Simulation summary

r²SCAN gives Hf4GaC2S in P-6m2 an unscreened free-electron (Drude) plasma energy of 3.42 eV, a smallest principal value of unscreened ħω_p of 2.20 eV, a lowest plasmon frequency of 20.40 eV, a solar-weighted absorptance of an optically thick sample of 48 %, a visible light transmittance of a 10 nm film of 32 % and a bandwidth of hyperbolic dispersion of 0.00 eV. r²SCAN gives KVO3 (potassium metavanadate) in Pbcm a VB1–VB2 splitting of 0.00 eV. r²SCAN gives TiMnCu4Al2 in P4/mmm an unscreened free-electron (Drude) plasma energy of 4.38 eV, a smallest principal value of unscreened ħω_p of 4.26 eV, a lowest plasmon frequency of 15.20 eV, a solar-weighted absorptance of an optically thick sample of 46 %, a visible light transmittance of a 10 nm film of 29 % and a bandwidth of hyperbolic dispersion of 0.00 eV. HSE06 gives B replacing Zn in CdZn2Te3 in Cm (1 in 10) a theoretical largest spacing between adjacent energy levels near the Fermi level of 1.591 eV and a theoretical energy separation between the highest filled and lowest empty states of 0.000 eV. r²SCAN predicts that BaCuIn2Sn in I4mm has a root-mean-square Fermi velocity of 0.75 ×10⁶ m/s, an ω_log of 9.9 meV, an Allen–Dynes root-mean-square phonon frequency ω2 of 12 meV, an EPC constant λ × second moment of the phonon energy ⟨ω²⟩ of 54 meV², a median phonon energy weighted by α²F(ω)/ω of 10 meV and a highest phonon energy ħω_max of 21 meV. HSE06 gives FeIr2Al3 in P4/mmm a net magnetization of 0.0 Bohr magnetons per atom. r2SCAN+rVV10 predicts that AgBiNiTe3 in Pnma has an electric field gradient Vzz at Ag of 6.88 ×10²¹ V/m², a ηQ(Ag) of 0.05, an electric field gradient Vzz at Bi of 13.6 ×10²¹ V/m², a ηQ(Bi) of 0.86, a Bi quadrupolar coupling constant CQ (absolute value) of 138 MHz and a Bi NQR frequency ν_NQR (highest line) of 21.6 MHz. r²SCAN gives Ba2InGa4Ge3 in P-4m2 a reflectance at 450 nm of 61 %, a reflectance at 550 nm of 58 %, a reflectance at 633 nm of 56 % and a reflectance at 650 nm of 57 %. r²SCAN gives La4RhIr2 in C2/m a DOS at the Fermi level of 0.58 per eV per atom. r²SCAN predicts that Mg2TiPd3 in Cmmm has a colour parameter L* of 79, a redness (a*) of -4, a b* value of 9 and a chroma C* of 10. r2SCAN+U predicts that Sm2Gd2Cu2TiO10 in P21 has an E_f of -3.0 eV atom⁻¹. r²SCAN gives ZrMnZn4 in F-43m a mass density of 7.473 g/cm3, a nearest-neighbor distance averaged over all atoms of 2.656 Å, an a-axis length of 7.129 Å and a ⟨dNN⟩ (Mn site, 16-fold coordination) of 2.987 Å. GGA-PBEsol predicts that W2Nb2CN3 in Amm2 (on the lattice of Ta2Nb2CN3) has a DOS within ~0.2 eV of EF of 0.278 states/eV per atom. Experimentally, SrCuO2 (Cmcm) has a density of 5.32 g/cm³ (single crystal, X-ray density). r2SCAN+U predicts that tetragonal SrCuO2 has a mass density of 5.76 g/cm3 and an E_hull (compound itself excluded from the hull) of 11 meV atom⁻¹. LDA gives Hf2Mo3 in R-3m an E_f of -0.1 eV atom⁻¹. r²SCAN predicts that V6Rh12Zn in R-3 has an unscreened free-electron (Drude) plasma energy of 2.16 eV, a smallest principal value of unscreened ħω_p of 2.06 eV, a lowest plasmon frequency of 11.26 eV, a localized surface plasmon resonance quality factor −ε1/ε2 at 633 nm of 0.18, a solar-weighted absorptance of an optically thick sample of 29 % and a visible light transmittance of a 10 nm film of 8 %.